Computed values

Formula & Space group & Method & Result \\
\hline
In6S7 & P21/m & vdW-DF2 & cell volume (26 atoms) 686.9 Å³; volume per atom 26.42 Å³ \\
InBGaAl$_2$P$_5$ & R3m, #160 & GFN1-xTB (tight binding) & cell volume (hexagonal axes) 620.1 Å³; number of atoms in the cell 30 \\
SnVO(PO$_4$) & P-1, #2 & r²SCAN+U & unit-cell volume (16 atoms) 202.7 Å³ \\
Fe$_3$Pt$_2$Ni$_3$ & P4mm, #99 & GGA-PBE & unit cell volume 101.0 Å³; number of formula units Z 1 \\